Simulation summary

Crystal  Symmetry  Method  Remark  Net magnetic moment [μB per formula unit]
Al$_3$Y$_4$Li  No. 139  r2SCAN meta-GGA  -  0.00
FeNi$_2$Pd$_4$Co  No. 99  DFT (PBEsol)  another spin order may be lower  7.71
Fe$_7$CuO$_{12}$  No. 5  r2SCAN+U  -  7.0
YMoW3Cu3O12  R-3  r2SCAN meta-GGA  -  0.02
SrRh2B2  I4/mmm  DFT (PBE)  -  0.00
InHf$_2$B$_3$  No. 164  r2SCAN meta-GGA  -  0.00
AuPd$_2$Co  No. 123  r2SCAN meta-GGA  -  2.62
Cs2LiYBr6  Fm-3m  r2SCAN+rVV10  -  0.00
HgMg$_2$As$_2$  No. 142  r2SCAN meta-GGA  -  0.00
PbTi2O6  P-31m  r2SCANh  -  0.00
Ga$_2$Ni$_5$Mn  No. 139  MS-PBEl  not the ground state  5.44
MnCd$_6$O$_8$  No. 225  r2SCAN meta-GGA  other calculations of this phase find no net moment  2.99